Calculated properties

r²SCAN predicts that RbHg2ScF8 (No. 2) has a hole effective mass along a direction 7° from [1−1−1] of 1.3 m_e, a hole effective mass along a direction 3° from [1−11] of 3.9 m_e and a hole effective mass along a direction 10° from [110] of 43 m_e.
r²SCAN predicts that Li2TcF6 (P-31m) has a hole mass parallel to the c-axis of 46 m_e.
r2SCAN+rVV10 gives SrAs (No. 61) an effective hole mass parallel to b of 0.40 m_e, an a-axis hole mass mh,a of 2.1 m_e and a hole mass parallel to the c-axis of 3.5 m_e.
r²SCAN gives Na3U3NpN8 (No. 166) a m* of holes parallel to the (001) plane of 8.4 m_e and a hole mass parallel to the c-axis of 18 m_e.
r²SCAN predicts that Pb2Cd(BO3)2 (C2/m) has an effective hole mass parallel to b of 0.70 m_e, a mh at 12° to [100] of 1.1 m_e and a hole effective mass at 12° from the normal to the ab plane of 3.9 m_e.
r2SCAN+rVV10 predicts that ordered Mg0.5Hg0.5Cl2 (No. 12) has a hole effective mass along a direction 19° from [10−1] of 1.4 m_e, an effective hole mass parallel to b of 1.5 m_e and a valence-band hole effective mass at an angle of 23° to the reciprocal axis a* of 4.3 m_e.
r2SCAN+rVV10 gives C8H16N4O5 (No. 4) an effective hole mass parallel to b of 3.1 m_e and an a-axis hole mass mh,a of 5.4 m_e.
r2SCAN+rVV10 predicts that Na3SmSc2Te6 (No. 12) has an a-axis hole mass mh,a of 0.32 m_e, an effective hole mass parallel to b of 0.34 m_e and an out-of-plane hole effective mass (⊥ ab) of 2.8 m_e.
r²SCAN predicts that K4Ac3BiO8 (No. 166) has a m* of holes parallel to the (001) plane of 1.6 m_e and a hole mass parallel to the c-axis of 23 m_e.
r2SCAN+rVV10 gives Cs5AgSb2 (No. 166) a m* of holes parallel to the (001) plane of 1.1 m_e and a hole mass parallel to the c-axis of 0.93 m_e.
r²SCAN gives ScInS2 (R-3m) a m* of holes parallel to the (001) plane of 0.71 m_e and a hole mass parallel to the c-axis of 0.15 m_e.
r2SCAN+U+rVV10 gives NaFeBr4 (P-42c) a m* of holes parallel to the (001) plane of 19 m_e and a hole mass parallel to the c-axis of 21 m_e.
r²SCAN predicts that α-Na2NpO4 has an effective hole mass parallel to b of 21 m_e and an a-axis hole mass mh,a of 24 m_e.
r²SCAN predicts that PbBiNpO6 (No. 102) has a m* of holes parallel to the (001) plane of 1.2 m_e and a hole mass parallel to the c-axis of 2.3 m_e.
r²SCAN gives zinc nitride fluoride (No. 122) a m* of holes parallel to the (001) plane of 3.8 m_e and a hole mass parallel to the c-axis of 1.8 m_e.
r2SCAN+rVV10 gives C9H7BrCuN3O2 (No. 2) a mh at 2° to [100] of 1.7 m_e and a hole effective mass at 4° from the normal to the ac plane of 22 m_e.